DFT results

Cu substituting for Ni in ZrNiBi (space group F-43m) (1 in 8) was studied in r²SCAN, where its substitution energy equals 1.39 eV.
Cd at the As position (site 2 of 2) in orpiment (As2S3) (substitution level 1/16) was studied in HSE06+D3(BJ) (remark: doubtful: it includes the strain energy of another functional's geometry), where its substitution energy equals 0.72 eV.
Li at the Cu position in Al3 Cu1 Pt4 Sr2 (space group P-4m2) (substitution level 1/4) was studied in MACE-MPA-0 (machine-learned potential), where its substitution energy equals -0.58 eV.
Within HSE, Zn at the Ga position in Ga1 In1 Sn2 (space group P4/mmm) (substitution level 1/8) (remark: doubtful: the k-mesh, or the interpolation on it, may be too coarse) is found to have a substitution energy of 0.62 eV.
Ag substituting for Cu (next to 2 Cu and 10 Pd) in Pd5Cu3 (space group Cmmm) (1 in 12) was studied in r²SCAN, where its substitution energy equals 0.28 eV.
Al at the B position (site 2 of 2) in beta-CuB4O7 (substitution level 1/16) was studied in r²SCAN, where its substitution energy equals -0.31 eV.
Al at the Zn position in N2 Sc3 Zn1 (space group P63/mmc) (substitution level 1/8) was studied in GGA-PBEsol, where its substitution energy equals -0.45 eV.
Pb substituting for Bi in Cu2BiO4 (space group C2/c) (1 in 4) was studied in r2SCAN+rVV10 (remark: doubtful), where its substitution energy equals 0.77 eV.